Computed values

With r2SCAN meta-GGA, we obtain for the (20-21) surface of MnPdSi (P-62m) (ending in half a plane of Pd over MnSi, pattern: 1 of 2 that end so) an outward displacement of the outermost Pd atoms relative to the slab centre of -0.22 Å. With r2SCAN meta-GGA, we obtain for the CuSbSe (001) surface (Pnma) (SbSe termination above Cu) an outward displacement of the outermost Se atoms relative to the slab centre of -0.15 Å and an outward displacement of the outermost Sb atoms relative to the slab centre of 0.05 Å. Calculations on a (11-1)-oriented surface of PbBiO(AsO4) (C2/m) (Pb termination above O) with r2SCAN meta-GGA yield an outward displacement of the outermost Pb atoms relative to the slab centre of -0.10 Å. Calculations on the InGeTe2 (0001) surface (R-3m) (a half layer of In termination above Te) with r2SCAN+rVV10 yield an outward displacement of the outermost In atoms relative to the slab centre of -0.06 Å. Calculations on a (120)-oriented surface of SrCu3O4 (strontium copper oxide) (Cmmm) (SrCu3O4 termination above SrCu3O4) with r2SCAN meta-GGA yield an outward displacement of the outermost O atoms relative to the slab centre of -0.01 Å, an outward displacement of the outermost Cu atoms relative to the slab centre of -0.03 Å and an outward displacement of the outermost Sr atoms relative to the slab centre of -0.12 Å. With r2SCAN+rVV10, we obtain for a (100)-oriented surface of LaYb3S6 (lanthanum ytterbium sulfide) (P2_1/m) (S termination above YbS) an outward displacement of the outermost S atoms relative to the slab centre of 0.10 Å. With r2SCAN+U, we obtain for the monoclinic Na3VF6 (010) surface (F termination above F) an outward displacement of the outermost F atoms relative to the slab centre of -0.21 Å. With r2SCAN meta-GGA, we obtain for the (121) surface of Sr3Mg4In4 (Immm) (ending in Mg over In) an outward displacement of the outermost Mg atoms relative to the slab centre of -0.13 Å. With r2SCAN meta-GGA, we obtain for a (100)-oriented surface of NbVP (niobium vanadium phosphide) (Pnma) (P termination above V) an outward displacement of the outermost P atoms relative to the slab centre of -0.04 Å. Calculations on the Be2PN3 (010) surface (Cmc2_1) (Be2PN3 termination above Be2PN3) with r2SCAN meta-GGA yield an outward displacement of the outermost P atoms relative to the slab centre of -0.25 Å, an outward displacement of the outermost N atoms relative to the slab centre of -0.05 Å and an outward displacement of the outermost Be atoms relative to the slab centre of -0.26 Å. With r2SCAN meta-GGA, we obtain for the SrGe2B2O8 (101) surface (Pnma) (2 O termination above Sr) an outward displacement of the outermost O atoms relative to the slab centre of 0.01 Å. With r2SCAN+rVV10, we obtain for the PbVO3Cl (101) surface (Pnma) (Cl termination above Pb, Cl, O and Pb) an outward displacement of the outermost Cl atoms relative to the slab centre of 0.20 Å. Calculations on the CsCl-type LaZn (111) surface (a half layer of Zn termination above La) with r2SCAN meta-GGA yield an outward displacement of the outermost Zn atoms relative to the slab centre of -0.46 Å. With r2SCAN+rVV10, we obtain for a (001)-oriented surface of Ba2MgAl2As4 (barium magnesium aluminum arsenide) (C2/m) (Ba termination above As) (remark: The ionisation energy lies outside the usual range, so it may be wrong) an outward displacement of the outermost Ba atoms relative to the slab centre of -0.45 Å. With r2SCAN+U, we obtain for the Ca3Cr3(PO4)4 (100) surface (P-1) (Ca termination above O) an outward displacement of the outermost Ca atoms relative to the slab centre of -0.30 Å. With r2SCAN meta-GGA, we obtain for a (101)-oriented surface of ZrCrSi (zirconium chromium silicide) (Pnma) (ZrSi termination above Zr) an outward displacement of the outermost Si atoms relative to the slab centre of -0.06 Å and an outward displacement of the outermost Zr atoms relative to the slab centre of -0.15 Å. Calculations on a (010)-oriented surface of ScRhGa2 intermetallic (Cmcm) (Sc termination above 2 Ga) with r2SCAN meta-GGA yield an outward displacement of the outermost Sc atoms relative to the slab centre of -0.31 Å. With r2SCAN meta-GGA, we obtain for the (110) surface of LaRhSi (P213) (ending in La over LaRhSi) an outward displacement of the outermost La atoms relative to the slab centre of -0.22 Å. With r2SCAN meta-GGA, we obtain for the ZnSO4 (112) surface (Cmcm) (O termination above O) an outward displacement of the outermost O atoms relative to the slab centre of 0.20 Å. With r2SCAN meta-GGA, we obtain for a (010)-oriented surface of Ta7Mo intermetallic (C2/m) (Ta7Mo termination above Ta7Mo) an outward displacement of the outermost Ta atoms relative to the slab centre of -0.10 Å and an outward displacement of the outermost Mo atoms relative to the slab centre of -0.16 Å. Calculations on the (10-11) surface of ScTaN2 (P63/mmc) (ending in half a plane of Sc over Ta) with r2SCAN meta-GGA yield an outward displacement of the outermost Sc atoms relative to the slab centre of -0.13 Å. Calculations on the orthorhombic CoSe2 (110) surface (Pnnm) (Se termination above Se and 2 Co) with r2SCAN meta-GGA yield an outward displacement of the outermost Se atoms relative to the slab centre of -0.17 Å. With r2SCAN+rVV10, we obtain for the In2SbAs (001) surface (I-42d) (a half layer of In termination above SbAs) an outward displacement of the outermost In atoms relative to the slab centre of -1.30 Å. With r2SCAN meta-GGA, we obtain for the (112) surface of La2Ag3InGa4 (P-4m2) (ending in Ag over Ga) an outward displacement of the outermost Ag atoms relative to the slab centre of -0.31 Å. Calculations on a (103)-oriented surface of HfNb2C2 (hafnium niobium carbide) (Immm) (Nb termination above HfC2) with r2SCAN meta-GGA yield an outward displacement of the outermost Nb atoms relative to the slab centre of -0.20 Å. With r2SCAN+rVV10, we obtain for a (001)-oriented surface of MgHgZn2Se4 (magnesium mercury zinc selenide) (I-42m) (a half layer of Zn termination above 2 Se) an outward displacement of the outermost Zn atoms relative to the slab centre of -1.22 Å. Calculations on the (10-10) surface of BaGa(BO3)F2 (P63/m) (ending in half a plane of Ba over O) with r2SCAN meta-GGA yield an outward displacement of the outermost Ba atoms relative to the slab centre of -0.23 Å. With r2SCAN meta-GGA, we obtain for a (10-10)-oriented surface of SrAl2Ge2 (strontium aluminum germanide) (P-3m1) (a half layer of Sr termination above AlGe) an outward displacement of the outermost Sr atoms relative to the slab centre of -0.11 Å. Calculations on the (010) surface of Ta2O5 (Pmmn) (ending in O over TaO) with r2SCAN meta-GGA yield an outward displacement of the outermost O atoms relative to the slab centre of -0.16 Å. With r2SCAN+rVV10, we obtain for a (010)-oriented surface of tellurite (TeO2) (O termination above Te, O and O) an outward displacement of the outermost O atoms relative to the slab centre of -0.05 Å. With r2SCAN meta-GGA, we obtain for a (010)-oriented surface of NbO2 (niobium oxide) (P2_1/c) (O termination above O and Nb) an outward displacement of the outermost O atoms relative to the slab centre of -0.01 Å. Calculations on a (10-10)-oriented surface of Ti3O2 (titanium oxide) (R-3c) (Ti3O2 termination above Ti3O2) with r2SCAN meta-GGA yield an outward displacement of the outermost Ti atoms relative to the slab centre of -0.15 Å and an outward displacement of the outermost O atoms relative to the slab centre of -0.02 Å.